Simulation summary

| Crystal | Theory | Remark | Electronic dielectric constant | Static dielectric constant |
|---|---|---|---|---|
| amorphous Zr36Si35Hf23Ti6 oxide | r2SCAN+rVV10 | a learned potential made the glass | 3.65 | 13.6 |
| Al0.45Ti0.3Hf0.25O1.775 glass | r2SCAN+rVV10 | a learned potential made the glass | 3.99 | 15.2 |
| Si0.81Al0.13B0.06O1.905 glass | r2SCAN+rVV10 | a learned potential made the glass | 2.15 | 3.98 |
| Hf0.6Al0.2Zr0.14Si0.06O1.9 glass | r2SCAN+rVV10 | a learned potential made the glass | 4.04 | 17.2 |
| Zr0.48Al0.31Hf0.21O1.845 glass | r2SCAN+rVV10 | a learned potential made the glass | 4.08 | 18.1 |
| Zr0.83Ba0.17O1.83 glass | r2SCAN+rVV10 | a learned potential made the glass | 4.31 | 22.5 |
| As30Sb24Se20Te26 glass | r2SCAN+rVV10 | a learned potential made the glass | 15.1 | 33.3 |
| Si0.56Ca0.44OxNy glass (N/(N+O) = 0.31) | r2SCAN+rVV10 | a learned potential made the glass | 3.15 | 10.0 |
| amorphous Zr36Hf26Al23Y15 oxide | r2SCAN+rVV10 | a learned potential made the glass | 4.04 | 18.7 |
| Si0.85B0.15O1.925 glass | r2SCAN+rVV10 | a learned potential made the glass | 2.09 | 3.58 |
| Ta0.5Bi0.3Ti0.12Nb0.08O2.14 glass | r2SCAN+rVV10 | a learned potential made the glass | 4.73 | 27.6 |
| amorphous Ge42P8Se31Te19 | r2SCAN+rVV10 | a learned potential made the glass | 13.0 | 22.9 |